Simulation summary

barium titanium trisulfide (space group P2₁/m, no. 11) by r²SCAN+rVV10 -> second-order elastic constant C46 -5.1 GPa
MgPdBi (space group F4̄3m, no. 216) by PBEsol + spin-orbit coupling -> phonon cutoff energy 26 meV
CsSnPO₄ (space group Pnma, no. 62) by r²SCAN -> average Bader volume per Cs atom 38.0 Å³, average Bader volume per Sn atom 25.2 Å³, average Bader volume per P atom 2.8 Å³, average Bader volume per O atom 17.2 Å³
pyrite-type palladium diselenide, under 4 GPa pressure by PBEsol -> R(589 nm) 50.74 %, refractive index at 589 nm 2.223, extinction coefficient κ (λ = 589 nm) 2.768, refractive index at 193 nm 1.525, extinction coefficient κ (λ = 193 nm) 1.143